cubic K$_2$Sn$_2$O$_3$ / WC / unit cell volume (28 atoms): 569.4 Å³ / volume per atom: 20.34 Å³
rhombohedral barium fluorogermanate (BaGeF$_6$) (space group No. 148) / hybrid DFT (HSE06) / unit cell volume (hexagonal axes): 444.5 Å³ / number of atoms in the cell: 24
Ba2LaCuTe4 (space group I-42d) / DFT-PBE / unit cell volume (32 atoms): 1068 Å³
rhombohedral holmium zirconium nitride (HoZrN$_2$) (space group No. 166) / DFT (r2SCAN) / unit cell volume (hexagonal axes, Z = 3): 155.6 Å³
tetragonal magnesium niobium nitride (MgNb$_2$N$_4$) (space group No. 92) / DFT (r2SCAN) / unit cell volume (Z = 4): 345.8 Å³ / volume per atom: 12.35 Å³
tetragonal Mo-Ir compound MoIr (space group No. 123) / HSEsol / unit cell volume (2 atoms): 28.53 Å³ / volume per atom: 14.27 Å³
VCoNi (space group Imm2) / DFT-PBEsol / unit cell volume: 65.39 Å³ / number of atoms in the cell: 6
tetragonal rubidium indium iodide (RbIn$_4$I$_5$) (space group No. 87) / PET-OMAD-S (machine-learned potential) / unit cell volume (20 atoms): 817.1 Å³
wurtzite gallium(III) antimonide (space group No. 186) / PET-MAD-S 1.6 (machine-learned potential) / unit cell volume (4 atoms): 115.7 Å³
tetragonal Sr$_4$PBiO (space group No. 107) / DFT (r2SCAN) / unit cell volume: 411.8 Å³ / number of atoms in the cell: 14
cubic barium strontium silver germanide (BaSrAgGe) (space group No. 216) / DFT (r2SCAN) / unit cell volume (Z = 4): 495.7 Å³
monoclinic uranium tin telluride (USnTe$_4$) (space group No. 10) / r²SCAN+rVV10 / unit cell volume (6 atoms): 209.9 Å³
BaAl2AgGe (space group I4mm) / PET-MAD-S 1.6 (machine-learned potential) / unit cell volume: 227.5 Å³ / number of formula units Z: 2
Na2ThBrCl5 (space group Cm) / HSE06+D3(BJ) / unit cell volume: 507.4 Å³ / number of atoms in the cell: 18 / volume per atom: 28.19 Å³
NiO2 (space group Pnnm) / r²SCAN+U+rVV10 / unit cell volume: 52.50 Å³ / number of atoms in the cell: 6
rhombohedral In$_2$Ga$_3$As$_2$Sb$_3$ (space group No. 160) / PET-MAD-S 1.6 (machine-learned potential) / unit cell volume (hexagonal axes): 863.2 Å³ / number of atoms in the cell: 30
rhombohedral CdZn$_3$Se$_3$Te (space group No. 160) / PET-MAD-S 1.6 (machine-learned potential) / unit cell volume (hexagonal axes): 614.7 Å³ / number of formula units Z: 3 / volume per atom: 25.61 Å³
SnReS3Se (space group P3m1) / r²SCAN+D3(BJ) / unit cell volume: 125.1 Å³ / number of formula units Z: 1
tetragonal Sr-Pd-Cd compound Sr$_2$PdCd (space group No. 123) / vdW-DF2 / unit cell volume (Z = 1): 125.3 Å³ / volume per atom: 31.32 Å³
cubic cesium potassium tantalum oxide (CsKTa$_2$O$_6$) (space group No. 225) / DFT-PBEsol / unit cell volume: 530.2 Å³ / number of atoms in the cell: 40
Y2SiS (space group I41/amd) / DFT-PBEsol / unit cell volume: 355.6 Å³ / number of formula units Z: 4 / volume per atom: 22.23 Å³
orthorhombic Mn-Co compound MnCo (space group No. 63) / MEAM (force field) / unit cell volume: 184.3 Å³ / number of formula units Z: 8
Y2CuHfO6 (space group C2/c) / DFT (r2SCAN) / unit cell volume: 494.4 Å³ / number of atoms in the cell: 40 / volume per atom: 12.36 Å³
hexagonal titanium zinc gallium carbide (Ti$_4$ZnGaC$_2$) (space group No. 187) / PET-OMat-S (machine-learned potential) / unit cell volume (Z = 1): 111.0 Å³ / volume per atom: 13.87 Å³
tetragonal GeSi$_6$C (space group No. 111) / MACE-MPA-0 (machine-learned potential) / unit cell volume: 141.3 Å³ / number of atoms in the cell: 8
orthorhombic rubidium barium oxide (Rb$_2$BaO$_2$) (space group No. 60) / PBE0 / unit cell volume: 518.6 Å³ / number of atoms in the cell: 20
trigonal ZnB4N4 (space group P-3m1) / r²SCAN+rVV10 / unit cell volume (Z = 2): 174.8 Å³
tetragonal ZrNbCB (space group No. 123) / SCAN+rVV10 / unit cell volume: 50.19 Å³ / number of formula units Z: 1 / volume per atom: 12.55 Å³
trigonal GaYBN$_3$ (space group No. 156) / SevenNet-l3i5 (machine-learned potential) / unit cell volume: 142.4 Å³ / number of atoms in the cell: 12
hexagonal Na-Hg-Zn compound NaHgZn4 (space group P-6m2) / DFT (r2SCAN) / unit cell volume (Z = 1): 109.1 Å³
trigonal zirconium tin sulfide (ZrSn$_2$S$_6$) (space group No. 164) / r²SCAN+D3(BJ) / unit cell volume (9 atoms): 205.6 Å³ / volume per atom: 22.84 Å³
rhombohedral cadmium zirconate (CdZrO$_3$) (space group No. 155) / MACE-MPA-0 (machine-learned potential) / unit cell volume (hexagonal axes): 417.2 Å³ / number of formula units Z: 6